First-principles data

r²SCAN+rVV10 gives BaLu2Te4 (space group Pnma) (at 300 K) an intragranular κ<sub>lat</sub> along the a axis (grain size 100 nm) of 0.91 W/m·K, a κ<sub>L</sub> along b in a single 100 nm grain of 1.9 W/m·K and an intragrain lattice thermal conductivity along c for a grain size of 100 nm of 0.99 W/m·K.

r²SCAN+U+rVV10 predicts that V3OF11 (space group P-1) has a zz component of the O electric-field-gradient tensor in its principal axis system of -3.90 ×10²¹ V/m², a η<sub>Q</sub>(O) of 0.47, a magnitude of the O quadrupole coupling constant of 2.42 MHz and a highest O NQR frequency of 0.698 MHz.